[DFT-r2SCAN] BaCaAu2In2 (0001) surface (No. 164), top layer AuIn, then Ca: work function = 4.18 eV
[DFT-HSE06] Pd5Au2Sb (I4/mmm), (100) surface, 10.2 Å film: work function = 4.82 eV
[DFT-r2SCAN] SrLaZn10 (011) surface (No. 47), top layer a half-occupied layer of Zn, then 4 Zn: work function = 4.23 eV
[DFT-r2SCAN] CoGa3 (P42/mnm), (100) surface, ending in 2 Ga over CoGa2: work function = 4.71 eV
[DFT-r2SCAN] Zr3Ti2Fe2Pd4Sn5 (101) surface (No. 137): work function = 4.20 eV
[DFT-r2SCAN] UTaN3 (Pnma), (121) surface: work function = 4.12 eV
[DFT-r2SCAN] MnB (I41/amd), (114) surface: work function = 4.56 eV
[DFT-HSE06] manganese aluminum (110) surface (No. 221), 6.2 Å film: work function = 4.46 eV
[DFT-r2SCAN] La6Ti3O5Se9 (201) surface (No. 12), top layer O, then La, a half-occupied layer of Se and La: work function = 2.76 eV
[DFT-HSE06] CoPt4Ni (P4/mmm), (110) surface, 7.7 Å film (remark: doubtful): work function = 5.01 eV
[DFT-r2SCAN] CoPtSn4 (P4/mmm), (100) surface, no spin: work function = 4.47 eV
[r2SCAN+rVV10] cobalt(II) selenide, atomically thin sheet, two layers, parallel, Se over a hollow: work function = 4.51 eV
[DFT-r2SCAN] WC-type vanadium mononitride (11-20) surface: work function = 4.18 eV; vs measured: VN (Fm-3m): work function = 3.56 eV
[DFT-r2SCAN] Sc2PdCu (102) surface (No. 123), top layer Sc2PdCu, then Sc2PdCu: work function = 3.54 eV
[DFT-r2SCAN] Ru2MnGe (110) surface (No. 225): work function = 4.57 eV
[DFT-PBEsol] CuAl3 (R-3m), (11-20) surface, 4.2 Å film: work function = 4.41 eV
[r2SCAN+rVV10] Sr2P (11-20) surface (No. 166), 6.7 Å film: work function = 2.46 eV
[DFT-r2SCAN] ZrRh3B (111) surface (No. 221), top layer ZrRh3, then B: work function = 5.08 eV
[DFT-r2SCAN] HoIr2Si2 (P4/nmm), (101) surface, ending in 2 Ho over IrSi: work function = 2.75 eV
[DFT-r2SCAN] Dy3Fe2Si3 (021) surface (No. 63), top layer Dy, then Si, Si and DyFe: work function = 3.23 eV
[DFT-r2SCAN] Li3LaPd2 (10-12) surface (No. 191): work function = 2.99 eV
[DFT-r2SCAN] TiNb3S6 (P6322), (10-11) surface, ending in S over Nb, S, Nb, S, S, Nb, S and Ti: work function = 4.17 eV
[DFT-r2SCAN] HfZrO (010) surface (No. 14), top layer HfZr, then HfZr: work function = 3.34 eV
[DFT-r2SCAN] RuCu2Al7 (P4/mnc), (110) surface: work function = 4.08 eV